[DFT-PBEsol] BiFeO₃ (bismuth iron oxide) (R3c), (112̄0) slab, 10.9 Å film (remark: not the ground state): work function = 4.79 eV [experiment: BiFeO3 (R3c): work function = 4.8 eV]
[rev-vdW-DF2] MoSi₂ (moly disilicide), (001)-oriented slab, about 8 Å thick, with As for the outermost Si: work function = 5.14 eV
[DFT-PBEsol] Te (tellurium) (Pm3̄m), (001) slab, 9.6 Å film: work function = 4.54 eV [experiment: Te (A8, P3121): work function = 4.76 eV (photoelectric)]
[DFT-PBE] VS2, neutral V vacancy in a sheet, 36-atom cell: work function = 5.56 eV
[DFT-PBE] NbCd₃, (111)-oriented slab, about 12 Å thick: work function = 4.06 eV
[DFT-PBEsol] CoTi, (110) film, about 12 Å thick: work function = 4.17 eV
[DFT (r2SCAN)] AcOsSi (P4/nmm), (001) slab: work function = 2.26 eV
[DFT (r2SCAN)] eta2-AlCu (C2/m), (100) surface, 18.9 Å film: work function = 3.95 eV
[DFT (r2SCAN)] BaCaPd (P4/nmm), (001) surface: work function = 2.37 eV
[DFT (r2SCAN)] PtGa₄ (P4/mmm), (001) slab: work function = 4.06 eV
[DFT-PBE] D019 WCo3 (P63/mmc), (0001) surface, 8.2 Å film: work function = 5.09 eV
[DFT (r2SCAN)] B2 RhIn, (211) slab: work function = 4.37 eV
[DFT (LDA)] Ge₃C (P3m1), (112̄0) slab, 3.6 Å film: work function = 4.61 eV
[DFT-PBE] HfMoN2 (P-6m2), (11-20) surface, 5.9 Å film: work function = 3.99 eV
[DFT (r2SCAN)] Ca₄LaO₅ (I4/m), (112) slab: work function = 2.60 eV
[PBE+D3(BJ)] TiS2, sheet, two layers, parallel, S over S: work function = 5.80 eV
[DFT (r2SCAN)] Sr₄As₂O, (100)-oriented slab, about 7 Å thick (on the ordered crystal's own axes), with Ca for the outermost Sr: work function = 3.07 eV
[DFT (LDA)] NiGe (R-3m), (11-20) surface, 8.4 Å film: work function = 4.59 eV
[DFT-PBE] niccolite (nickel monoarsenide), (112̄0) slab, no spin: work function = 4.82 eV
[r²SCAN+rVV10] TlGaSeTe (P6₃mc), freestanding sheet, 2 layers: work function = 5.01 eV
[DFT-PBE] YNb₉ (P4/nmm), (001) slab: work function = 2.95 eV
[DFT-PBEsol] LaPd₂Sb₂ (P4/nmm), (100) slab, 9.3 Å film: work function = 4.15 eV
[vdW-DF-cx] Co₃Ni (P4/mmm), (110) slab, 6.9 Å film: work function = 4.41 eV
[DFT (r2SCAN)] CaYSi₂ (Pmmn), (001) slab: work function = 2.01 eV